Computed values

Crystal & Symmetry & Theory & Result \\
\hline
Zn4As2Se & P-4m2 & r2SCAN+rVV10 & volume of the conventional unit cell (42 atoms) 864.4 Å³ \\
Nb2V2W3 & C2/m & DFT-r2SCAN & volume of the conventional unit cell (Z = 2) 220.4 Å³; volume per atom 15.74 Å³ \\